{"formula": "D03-ordered Fe₃Co", "xc": "r²SCAN", "G [GPa]": 100, "Young's modulus [GPa]": 258, "Poisson's ratio (μ)": 0.29, "crystal density [g/cm^3]": 8.22, "bulk modulus under hydrostatic loading [GPa]": 202, "A^U": 0.35}
{"formula": "Mg3Bi", "sg": "Pm-3m", "xc": "r²SCAN", "G [GPa]": 13.8, "Young's modulus [GPa]": 37.3, "Poisson's ratio (μ)": 0.36, "crystal density [g/cm^3]": 4.88, "bulk modulus under hydrostatic loading [GPa]": 43.0, "A^U": 0.48}
{"formula": "Pt₂Bi₃", "sg": "R-3c, rhombohedral", "xc": "r²SCAN+rVV10", "G [GPa]": 19.8, "Young's modulus [GPa]": 55.3, "Poisson's ratio (μ)": 0.40, "crystal density [g/cm^3]": 13.2, "bulk modulus under hydrostatic loading [GPa]": 86.4, "A^U": 0.43}
{"formula": "Hf₃InB₄Bi", "sg": "P3m1, trigonal", "xc": "r²SCAN", "G [GPa]": 73, "Young's modulus [GPa]": 174}
{"formula": "CsLi₁₁TaSb₃S₁₆", "sg": "P2₁, monoclinic", "xc": "r²SCAN+rVV10", "G [GPa]": 11, "Young's modulus [GPa]": 28}
{"formula": "Ta4CoP", "sg": "P4/mcc", "xc": "r²SCAN", "G [GPa]": 127, "Young's modulus [GPa]": 322, "Poisson's ratio (μ)": 0.27, "crystal density [g/cm^3]": 14.6, "bulk modulus under hydrostatic loading [GPa]": 236, "A^U": 0.01}
{"formula": "AuAl", "sg": "C2/m, monoclinic", "xc": "r²SCAN", "G [GPa]": 35, "Young's modulus [GPa]": 94}
{"formula": "Ra₂ZnMoO₆", "sg": "Fm-3m, cubic", "xc": "r²SCAN", "G [GPa]": 49.6, "Young's modulus [GPa]": 132, "Poisson's ratio (μ)": 0.33, "crystal density [g/cm^3]": 8.45, "bulk modulus under hydrostatic loading [GPa]": 133, "A^U": 3.2}
{"formula": "Cr₃Fe", "sg": "P4/mmm, tetragonal", "xc": "r²SCAN", "G [GPa]": 118, "Young's modulus [GPa]": 267}
{"formula": "Al₃AsSe₃", "sg": "R3m, rhombohedral", "xc": "r²SCAN+rVV10", "G [GPa]": 34, "Young's modulus [GPa]": 84}
{"formula": "ScZrCoNi", "sg": "F-43m, cubic", "xc": "r²SCAN", "G [GPa]": 60.6, "Young's modulus [GPa]": 156, "Poisson's ratio (μ)": 0.28, "crystal density [g/cm^3]": 6.54, "bulk modulus under hydrostatic loading [GPa]": 120, "A^U": 0.00}
{"formula": "Na₂H₄TeO₆ (sodium tellurate dihydrate)", "sg": "C2/c, monoclinic", "xc": "r²SCAN+rVV10", "G [GPa]": 26, "Young's modulus [GPa]": 64}
{"formula": "MgRh₃In₂", "sg": "P4/mmm, tetragonal", "xc": "r²SCAN", "G [GPa]": 79.0, "Young's modulus [GPa]": 203, "Poisson's ratio (μ)": 0.28, "crystal density [g/cm^3]": 9.80, "bulk modulus under hydrostatic loading [GPa]": 155, "A^U": 0.17}
{"formula": "Cd₂CoTeO₆", "sg": "P2₁/c, monoclinic", "xc": "r²SCAN", "G [GPa]": 56, "Young's modulus [GPa]": 151}
{"formula": "BaCa₆O(PO₄)₄", "sg": "R-3m, rhombohedral", "xc": "r²SCAN", "G [GPa]": 51, "Young's modulus [GPa]": 132}
{"formula": "Th₅As₄Te", "sg": "C2/m, monoclinic", "xc": "r²SCAN+rVV10", "G [GPa]": 44, "Young's modulus [GPa]": 116}
{"formula": "HfRuPt2", "sg": "P4/mmm", "xc": "r²SCAN", "G [GPa]": 143, "Young's modulus [GPa]": 361, "Poisson's ratio (μ)": 0.27, "crystal density [g/cm^3]": 17.8, "bulk modulus under hydrostatic loading [GPa]": 256, "A^U": 0.37}
{"formula": "Bi₄V₂O₁₁", "sg": "P2₁/c, monoclinic", "xc": "r²SCAN+U", "G [GPa]": 36, "Young's modulus [GPa]": 88}
{"formula": "Zr₃Te₄", "sg": "Cmmm, orthorhombic", "xc": "r²SCAN", "G [GPa]": 33, "Young's modulus [GPa]": 85}
{"formula": "MgGaF₆", "sg": "Fm-3m, cubic", "xc": "r²SCAN", "G [GPa]": 28.7, "Young's modulus [GPa]": 77.0, "Poisson's ratio (μ)": 0.34, "crystal density [g/cm^3]": 3.05, "bulk modulus under hydrostatic loading [GPa]": 81.0, "A^U": 4.9}
{"formula": "LiGe₃SbTe₅", "sg": "Cm, monoclinic", "xc": "r²SCAN", "G [GPa]": 15, "Young's modulus [GPa]": 39}
{"formula": "YAuIn", "sg": "P-62m, hexagonal", "xc": "r²SCAN", "G [GPa]": 45.0, "Young's modulus [GPa]": 116, "Poisson's ratio (μ)": 0.29, "crystal density [g/cm^3]": 9.74, "bulk modulus under hydrostatic loading [GPa]": 92.7, "A^U": 1.1}
{"formula": "La2HfO5", "sg": "C2/c", "xc": "r²SCAN", "G [GPa]": 63.4, "Young's modulus [GPa]": 166, "Poisson's ratio (μ)": 0.31, "crystal density [g/cm^3]": 7.31, "bulk modulus under hydrostatic loading [GPa]": 145, "A^U": 0.61}
{"formula": "SrMg₄Pd₂", "sg": "P4₂/mnm, tetragonal", "xc": "r²SCAN", "G [GPa]": 22.7, "Young's modulus [GPa]": 59.8, "Poisson's ratio (μ)": 0.32, "crystal density [g/cm^3]": 4.31, "bulk modulus under hydrostatic loading [GPa]": 54.0, "A^U": 0.28}